| Crystal | Space group | Method | Result |
|---|---|---|---|
| Nb2WGe6 | C222 | PET-MAD-S 1.6 (machine-learned potential) | unit cell volume (18 atoms) 283.2 Å³ |
| Tm4HfN5 | I4/m | r2SCAN | unit cell volume 262.2 Å³; number of formula units Z 2 |
| Cd2HgS2Te | P3m1 | PBEsol | unit cell volume 166.9 Å³; number of atoms in the cell 6 |
| Zr2InAlC | P4/mmm | rMS-RPBEl | unit cell volume 87.41 Å³; number of atoms in the cell 5; volume per atom 17.48 Å³ |
| PbGa4 | P4/nbm | PBEsol | unit cell volume (10 atoms) 213.5 Å³ |
| Pd3Cu3Sn2 | R-3m | PET-OMat-S (machine-learned potential) | unit cell volume (hexagonal axes) 376.8 Å³; number of atoms in the cell 24 |
| Co2Ni7 | P-31m | MACE-MPA-0 (machine-learned potential) | unit cell volume (Z = 1) 98.58 Å³ |
| SiTe2 | C2/c | rev-vdW-DF2 | unit cell volume (Z = 4) 401.9 Å³ |
| ThNi2In2 | C2/m | r2SCAN | unit cell volume 197.7 Å³; number of formula units Z 2; volume per atom 19.77 Å³ |
| HfTiZn4Al6 | I-42m | r2SCAN+D3(BJ)-ATM | unit cell volume (24 atoms) 396.8 Å³; volume per atom 16.53 Å³ |
| Mo3W2Al | P4/mmm | BEEF-vdW | unit cell volume (Z = 1) 95.16 Å³; volume per atom 15.86 Å³ |
| Ti6MoWC2N2 | C2 | PET-MAD-S 1.6 (machine-learned potential) | unit cell volume (24 atoms) 302.5 Å³ |